Calculated properties

When CrRh6Zn5 [Cmmm] is calculated with r²SCAN + spin-orbit coupling, the MAE per unit volume is 0.25 MJ/m³, the magnetic anisotropy energy (MAE) is 0.25 meV per magnetic atom and the spin magnetization is 0.17 T.
When HoRuGa3 [Pm-3m] is calculated with DFT-r2SCAN, the density of states at the Fermi level is 0.32 per eV per atom.
When orthorhombic CaSc<sub>2</sub>O<sub>4</sub> (001) covered by tetragonal SnO<sub>2</sub> (100) is calculated with r²SCAN+rVV10, the work of separation W<sub>sep</sub> is 1.72 J/m², the smallest cross-interface atomic separation is 2.03 angstrom and the interface dipole Δ is 1.28 eV.
When cubic TiMg<sub>6</sub>O<sub>8</sub> [Fm-3m, no. 225] is calculated with rigid-ion Morse (force field), the lowest zone-center optical phonon frequency (negative if imaginary) is 156.1 cm^-1.
We ran HSE06 with spin-orbit coupling where it matters, at 300 K on cubic Y<sub>4</sub>C<sub>3</sub> [I-43d, no. 220] and found that its electron density-of-states effective mass (HSE06) is 0.71 m_0.
When an orthorhombic NiMoB(210) slab [Pnma, no. 62] (without spin polarization) is calculated with DFT-r2SCAN, the vacuum work function is 4.9 eV.
We ran r²SCAN shifted to the HSE06 gap on triclinic Zr<sub>3</sub>Tm<sub>4</sub>O<sub>12</sub> [P-1, no. 2] and found that its index of refraction at 589 nm for light polarized 43° from the c-axis is 1.99, its n (λ = 589 nm, E at 37° to b) is 2.02 and its index of refraction at 589 nm for light polarized 51° from the c-axis is 2.04.
When InTi5Se8 [C2/m] is calculated with DFT-r2SCAN, the formation enthalpy is -1.3 eV/atom.
We ran HSE06+D3 on triclinic C<sub>10</sub>H<sub>7</sub>Sb<sub>3</sub> [P-1, no. 2] and found that its mean atomic volume is 16 A^3/atom.
We ran DFT-HSE06 on a neutral native La interstitial in tetragonal NbZr<sub>2</sub>LaO<sub>8</sub> [I-4, no. 82] (supercell of 24 atoms) and found that its calculated largest gap near E<sub>F</sub> is 2.727 eV and its calculated E<sub>LUMO</sub> − E<sub>HOMO</sub> is 0.000 eV.
We ran r²SCAN + spin-orbit coupling on orthorhombic scandium(III) telluride [Fddd, no. 70] (remark: The undoped crystal's own electrons and holes change the coefficient by 10 μV/K or more up to 10¹⁹ per cm³ at 300 K, up to 10²⁰ at 600 K and up to 10²⁰ at 900 K, and the second set's often at heavier doping and lower temperature too. Those values, of which some even have their sign reversed, hang on the overlap, and on giving electrons and holes the same relaxation time. r2SCAN can close a real gap. HSE06 gives these bands a gap of 0.26 eV) and found that its intrinsic a-axis conductivity normalised by the relaxation time τ at room temperature is 2.6 ×10¹⁸ per Ω m s, its intrinsic a-axis conductivity normalised by the relaxation time τ at 600 K is 5.8 ×10¹⁸ per Ω m s, its intrinsic a-axis conductivity normalised by the relaxation time τ at 900 K is 9.7 ×10¹⁸ per Ω m s, its undoped conductivity σ along lattice vector b divided by scattering time τ at room temperature is 2.5 ×10¹⁸ per Ω m s, its undoped conductivity σ along lattice vector b divided by scattering time τ at 600 K is 5.6 ×10¹⁸ per Ω m s and its undoped conductivity σ along lattice vector b divided by scattering time τ at 900 K is 9.3 ×10¹⁸ per Ω m s.
When CaAgSi [Imm2] is calculated with DFT-r2SCAN, the interband ε<sub>2</sub> averaged over 800–2500 nm is 9.3.